Calculated properties

Crystal; Space group; Theory; Magnetic moment [μB per atom]
Li4TcO4; P-1; r2SCAN meta-GGA; 0.00
monoclinic RuO3; P2_1/c; r²SCAN+rVV10; 0.00
orthorhombic Np2KSe6; Immm; HSE06 hybrid DFT; 0.67
tetragonal AlCuBPN4; I-4; r2SCAN meta-GGA; 0.00